Computed values

| compound | symmetry | theory | remark | result |
|---|---|---|---|---|
| intermetallic ZrCrPt₁₄ | P4/mmm | r2SCAN meta-GGA | - | mean Bader atomic volume of zirconium 10.9 Å3; mean Bader atomic volume of chromium 9.5 Å3; mean Bader atomic volume of platinum 16.2 Å3 |
| TmFe₂Te₄ (thulium iron telluride) | P-3m1 | r2SCAN meta-GGA | 4f moments left out | net spin moment 0.00 μB/atom |